Calculated properties

Crystal & Functional & Remark & Valence offset (film less substrate) [eV] & Conduction offset (film less substrate) [eV] \\
\hline
film of AlAs(110) on Cs$_2$PtC$_2$(10$\bar{1}$0) & r2SCAN+rVV10 with HSE06 band edges & - & -1.33 & -0.864 \\
film of ZnSiO$_3$(110) on V$_2$O$_5$(001) & r2SCAN+rVV10 with HSE06 band edges & - & 0.869 & 3.59 \\
film of SrGd$_2$O$_4$(100) on V$_2$O$_5$(001) & r2SCAN+rVV10 with HSE06 band edges & 4f levels left out & 1.67 & 3.92 \\
Pnma YScO3(110) on R-3 MgPdF6(01-12) & r2SCAN+rVV10 with HSE06 band edges & - & 2.46 & 4.53 \\
film of SrF$_2$(110) on Cu$_3$NbSe$_4$(110) & r2SCAN+rVV10 with HSE06 band edges & - & -4.29 & 2.63 \\
film of InP(110) on ScAlO$_3$(100) & r2SCAN+rVV10 with HSE06 band edges & - & 3.31 & -1.84 \\
film of K$_2$PtS$_2$(011) on TiS$_2$(0001) & r2SCAN+rVV10 with HSE06 band edges & - & -0.239 & 1.55 \\
film of cubic C(110) on Cu$_2$O(110) & r2SCAN+rVV10 with HSE06 band edges & - & -0.43 & 2.92 \\
Ama2 Sr2GeSe4(100) on F-43m DyNiSb(110) & r2SCAN+rVV10 with HSE06 band edges & 4f levels left out & -1.87 & 0.332 \\
film of SiGe(110) on CuBr(110) & r2SCAN+rVV10 with HSE06 band edges & not checked against measurements & 0.71 & -0.47 \\
film of CdZnTe$_2$(100) [zincblende (110)] on CdTe(110) & r2SCAN+rVV10 with HSE06 band edges & not checked against measurements & 0.08 & 0.32 \\
film of Bi$_2$Te$_3$(0001) on NdNbO$_4$(22$\bar{1}$), coincidence cell 2 & r2SCAN+rVV10 with HSE06 band edges & 4f levels left out & 2.14 & -2.78 \\